LiB$_{3}$O$_{5}$(100) [Pna2$_{1}$] grown on CuInSe$_{2}$(101) [I$\bar{4}$2d]; r²SCAN+rVV10; work of separation: 0.545 J/m²; shortest distance across: 2.22 Å; interface dipole: -1.24 eV
Cu2Cr3HfS8 (space group Pmna), at 300 K; r2SCAN (remark: metallic, and in good metals electrons carry most of the heat; the lattice part leaves out scattering by electrons, so may be too high); lattice thermal conductivity within one 100 nm grain (a): 3.4 W/(m K); lattice thermal conductivity within one 100 nm grain (b): 2.5 W/(m K); lattice thermal conductivity within one 100 nm grain (c): 2.9 W/(m K)
wurtz-kesterite ZnCu$_{2}$SiS$_{4}$, S vacancy, at (0.62, 0.14, 0.99), Wyckoff 2a; HSE06; transition level above valence band (+2/0): 0.33 eV; transition level below conduction band (+2/0): 2.72 eV; transition level above valence band (0/-1): 2.18 eV; transition level below conduction band (0/-1): 0.88 eV; transition level above valence band (-1/-2): 2.34 eV; transition level below conduction band (-1/-2): 0.71 eV
AuCuSeS$_{3}$ (space group P2$_{1}$/m, monoclinic); r2SCAN; electron density of states mass: 1.2 m_e; effective density of conduction states at 300 K: 3.3e+19 per cm³; distance to the next conduction band: 0.70 eV; hole mass: 1.0 m_e; hole density of states mass: 2.5 m_e; effective density of valence states at 300 K: 1e+20 per cm³